Calculated properties

## La4N2Te2S (space group C2/m)
r2SCAN+rVV10 results
ratio of bulk modulus to shear modulus: 1.87
speed of sound (longitudinal): 4.03 km/s
transverse wave speed cT: 2.25 km/s
mean sound velocity vm: 2.50 km/s
Debye temp.: 250 K
lower limit of lattice thermal conductivity: 0.53 W/(m K)

## Cr3Ca5O13 (space group P1, triclinic)
r2SCAN+U results
ratio of bulk modulus to shear modulus: 2.34
speed of sound (longitudinal): 5.84 km/s
transverse wave speed cT: 3.05 km/s
mean sound velocity vm: 3.41 km/s
Debye temp.: 426 K
lower limit of lattice thermal conductivity: 1.2 W/(m K)